Calculated properties

r2SCAN+rVV10 gives monoclinic As2Se3 [No. 11] an exfoliation energy of 19.2 meV/Å², an exfoliation energy of 48 meV/atom, a layer ionisation energy of 5.52 eV and a layer electron affinity of 4.50 eV.
r2SCAN+rVV10 predicts that tetragonal BaSr3Ni [No. 107] has an exfoliation energy of 57.9 meV/Å², an exfoliation energy of 419 meV/atom, a layer step in vacuum level of 0.13 eV, a layer thickness between outermost nuclei of 5.92 Å and a layer strain when freed of -4.1 %.
r2SCAN+U+rVV10 gives triclinic CaPbBi2Mn4Al2O16 [No. 1] an exfoliation energy of 41.3 meV/Å² and an exfoliation energy without the dispersion term of 20.3 meV/Å².
r2SCAN+rVV10 predicts that rhombohedral GaCr8Te16 [No. 166] has an exfoliation energy of 27.9 meV/Å² and an exfoliation energy without the dispersion term of 10.8 meV/Å².
r2SCAN+rVV10 gives monoclinic CaIrF6 [No. 12] an exfoliation energy of 23.1 meV/Å², an exfoliation energy of 79 meV/atom, an exfoliation energy without relaxing the layer of 28.5 meV/Å² and a layer ionisation energy of 7.18 eV.
r2SCAN+rVV10 gives monoclinic Pt2SeS3 [No. 12] an exfoliation energy of 18.9 meV/Å², an exfoliation energy of 69 meV/atom and an exfoliation energy from a better stacking of 21.5 meV/Å².
r2SCAN+rVV10 gives hexagonal NaSnN [No. 186] an exfoliation energy of 111.3 meV/Å², an exfoliation energy of 354 meV/atom, a layer step in vacuum level of 3.60 eV and a layer thickness between outermost nuclei of 2.47 Å.
r2SCAN+rVV10 gives monoclinic C7H7ClCuN [No. 14] an exfoliation energy of 14.2 meV/Å², an exfoliation energy of 31 meV/atom, a layer ionisation energy of 5.08 eV and a layer electron affinity of 2.87 eV.
r2SCAN+rVV10 predicts that triclinic CeS2I2 [No. 2] has an exfoliation energy of 12.7 meV/Å², an exfoliation energy of 63 meV/atom and a layer ionisation energy of 6.42 eV.